Calculated properties

r2SCAN+U predicts that calcite-type MnCO3 has a density of states effective mass for electrons of 1.8 m0, an effective density of states in the conduction band at 300 K of 5.9e+19 cm^-3, a gap to the next-higher conduction band in the same spin channel of 0.21 eV, a hole effective mass mh* of 3.8 m0, a density-of-states mass md* for holes of 8.3 m0 and a Nv at 300 K of 6e+20 cm^-3.
r2SCAN+U predicts that BaLuFe4O7 in P21, no. 4 has a density of states effective mass for electrons of 14 m0, an effective density of states in the conduction band at 300 K of 1.3e+21 cm^-3, a gap to the next-higher conduction band in the same spin channel of 0.00 eV, an energy separation to the opposite-spin conduction band minimum of 0.12 eV, a hole effective mass mh* of 33 m0 and a density-of-states mass md* for holes of 15 m0.
r2SCAN predicts that AgGa2O2(AsO4) in C2/c has a density of states effective mass for electrons of 0.34 m0, an effective density of states in the conduction band at 300 K of 5e+18 cm^-3, a gap to the next-higher conduction band of 2.81 eV, a hole effective mass mh* of 12 m0, a density-of-states mass md* for holes of 18 m0 and a Nv at 300 K of 2e+21 cm^-3.
r2SCAN+rVV10 predicts that Na5UTe5 in C2/m, no. 12 has a density of states effective mass for electrons of 6.3 m0, an effective density of states in the conduction band at 300 K of 3.9e+20 cm^-3, a gap to the next-higher conduction band in the same spin channel of 0.01 eV, a hole effective mass mh* of 1.9 m0, a density-of-states mass md* for holes of 5.3 m0 and a Nv at 300 K of 3.1e+20 cm^-3.
r2SCAN predicts that BaPr2Sc2O7 in P42/mnm, no. 136 has a density of states effective mass for electrons of 1.2 m0, an effective density of states in the conduction band at 300 K of 3.4e+19 cm^-3, a gap to the next-higher conduction band of 0.00 eV, a hole effective mass mh* of 7.3 m0, a density-of-states mass md* for holes of 10 m0 and a Nv at 300 K of 7.9e+20 cm^-3.
r2SCAN gives Ag3PdSc3O8 in C2/m, no. 12 a density of states effective mass for electrons of 2.6 m0, an effective density of states in the conduction band at 300 K of 1.1e+20 cm^-3, a gap to the next-higher conduction band of 0.82 eV, a hole effective mass mh* of 2.8 m0, a density-of-states mass md* for holes of 4.6 m0 and a Nv at 300 K of 2.5e+20 cm^-3.
r2SCAN+U predicts that Zr2MoO6 in P-1, no. 2 has a density of states effective mass for electrons of 2.8 m0, an effective density of states in the conduction band at 300 K of 1.2e+20 cm^-3, a gap to the next-higher conduction band in the same spin channel of 1.23 eV, an energy separation to the opposite-spin conduction band minimum of 0.66 eV, a hole effective mass mh* of 2.2 m0 and a density-of-states mass md* for holes of 2.6 m0.
r2SCAN+rVV10 gives C19H15N3OS in P21, no. 4 a density of states effective mass for electrons of 6.1 m0, an effective density of states in the conduction band at 300 K of 3.8e+20 cm^-3, a gap to the next-higher conduction band of 0.00 eV, a hole effective mass mh* of 12 m0, a density-of-states mass md* for holes of 11 m0 and a Nv at 300 K of 8.9e+20 cm^-3.
r2SCAN predicts that CeZr7O16 in P1, no. 1 has a density of states effective mass for electrons of 33 m0, an effective density of states in the conduction band at 300 K of 4.9e+21 cm^-3, a gap to the next-higher conduction band of 0.09 eV, a hole effective mass mh* of 2.8 m0, a density-of-states mass md* for holes of 6.4 m0 and a Nv at 300 K of 4.1e+20 cm^-3.
r2SCAN+rVV10 gives C22H20N2O3 in P1 a density of states effective mass for electrons of 21 m0, an effective density of states in the conduction band at 300 K of 2.5e+21 cm^-3, a gap to the next-higher conduction band of 1.56 eV, a hole effective mass mh* of 43 m0, a density-of-states mass md* for holes of 18 m0 and a Nv at 300 K of 1.9e+21 cm^-3.
r2SCAN predicts that MgAlO(PO4) in P21/c, no. 14 has a density of states effective mass for electrons of 0.50 m0, an effective density of states in the conduction band at 300 K of 8.7e+18 cm^-3, a gap to the next-higher conduction band of 1.59 eV, a hole effective mass mh* of 6.3 m0, a density-of-states mass md* for holes of 7.4 m0 and a Nv at 300 K of 5.1e+20 cm^-3.
r2SCAN+rVV10 predicts that AgCN4H4 in P-1 has a density of states effective mass for electrons of 2.0 m0, an effective density of states in the conduction band at 300 K of 7e+19 cm^-3, a gap to the next-higher conduction band of 0.56 eV, a hole effective mass mh* of 1.4 m0, a density-of-states mass md* for holes of 2.7 m0 and a Nv at 300 K of 1.1e+20 cm^-3.
r2SCAN gives PbBi6O4(PO4)4 in P-1, no. 2 a density of states effective mass for electrons of 1.9 m0, an effective density of states in the conduction band at 300 K of 6.5e+19 cm^-3, a gap to the next-higher conduction band of 0.33 eV, a hole effective mass mh* of 4.7 m0, a density-of-states mass md* for holes of 4.5 m0 and a Nv at 300 K of 2.4e+20 cm^-3.
r2SCAN+rVV10 predicts that WMo2Se6 in P3m1, no. 156 has a density of states effective mass for electrons of 2.3 m0, an effective density of states in the conduction band at 300 K of 8.6e+19 cm^-3, a gap to the next-higher conduction band of 0.00 eV, a hole effective mass mh* of 1.2 m0, a density-of-states mass md* for holes of 1.1 m0 and a Nv at 300 K of 2.7e+19 cm^-3.
r2SCAN+rVV10 predicts that Rb3Sn2Br4Cl3 in Imm2, no. 44 has a density of states effective mass for electrons of 1.4 m0, an effective density of states in the conduction band at 300 K of 4.2e+19 cm^-3, a gap to the next-higher conduction band of 0.00 eV, a hole effective mass mh* of 0.34 m0, a density-of-states mass md* for holes of 0.80 m0 and a Nv at 300 K of 1.8e+19 cm^-3.
r2SCAN gives Li2PuAsN in I4/mcm, no. 140 a density of states effective mass for electrons of 1.3 m0, an effective density of states in the conduction band at 300 K of 3.6e+19 cm^-3, a gap to the next-higher conduction band in the same spin channel of 0.25 eV, a hole effective mass mh* of 0.69 m0, a density-of-states mass md* for holes of 1.9 m0 and a Nv at 300 K of 6.6e+19 cm^-3.